{"formula": "HfS2Se2Sn", "case": "free-standing 2D crystal", "xc": "PBEsol", "WF [eV]": 6.1}
{"formula": "silver subfluoride (Ag2F)", "sg": "P-3m1", "case": "(01-12) surface", "xc": "r2SCAN+rVV10", "WF [eV]": 5.0}
{"formula": "rhombohedral iron(II) chloride", "sg": "R-3m", "case": "free-standing 2D crystal, 4-layer-thick film", "xc": "LDA", "WF [eV]": 5.3}
{"formula": "orthorhombic Si4TiV", "sg": "Amm2", "case": "(010)-oriented surface, 5.2 Å thin film", "xc": "PBE", "WF [eV]": 4.6}